Calculated properties

Calculations on cubic YCu4In (space group No. 216) with r2SCAN yield an incompressibility of 116 GPa. With r2SCAN, we obtain for tetragonal TaRuIrGa (space group No. 119) an incompressibility of 267 GPa. With r2SCAN, we obtain for tetragonal NiZnSi (space group No. 129) an incompressibility of 129 GPa. Calculations on tetragonal LiSr2NTe (space group No. 123) with PET-OMAD-S (machine-learned potential) yield an incompressibility of 49 GPa.